Calculated properties

crystal & system & method & optimal orientation-averaged p-type S²σ from a model fitted to full e-ph matrix elements [μW/(cm K²)] \\
\hline
chalcopyrite MgP₂Si & - & a model fitted to full electron-phonon transport (PBEsol, on bands fitted to HSE06's, with spin-orbit coupling) & 9.5 \\
zincblende BeSe & carriers: holes & a model fitted to full electron-phonon transport (PBEsol, on bands fitted to HSE06's, with spin-orbit coupling) & 24 \\